First-principles data

1. B–N–H glass (67 at.% B, 9 at.% N and 24 at.% H, 1.426 g/cm3): r2SCAN with HSE06's shift (remark: a learned potential made the glass; this method failed a lab check: refractive index) RI at 633 nm 2.246